DFT results

When NiPt2In6 (I4/mmm) is calculated with PET-OMat, by thermodynamic integration, the melting point predicted by a universal machine-learning interatomic potential is 837 K, the heat of fusion by a universal potential is 133.2 kJ/mol and the ΔV/V on melting (uMLIP) is 2.4 %. When Ti3O (P6322) is calculated with a learned potential, harmonic, at constant volume, on a structure that the potential relaxed and DFT didn't, the harmonic vibrational heat capacity at T = 298 K using a machine-learning force field (MLFF) is 82.0 J/(mol K). When Ni3CdZn2 (P4/mmm) is calculated with a learned potential, harmonic, on a structure that the potential relaxed and DFT didn't, the upper-to-lower edge frequency ratio of the lowest phonon band gap (machine-learning potential, 1 if no gap) is 1, the ZPE (MLIP) is 31.2 meV per atom and the S_vib (298 K, MLIP) is 196.2 J/(mol K). We ran PET-OMAD-S (machine-learned potential) on NbV (Pm-3m) and found that its mean linear thermal expansivity at 300 K is 9.562 ppm/K, its Grüneisen coefficient at a temperature of 300 K is 1.681, its constant-pressure heat capacity (Cp) at 300 K is 48.18 J/(mol K) and its entropy at 298.15 K is 69.16 J/(mol K).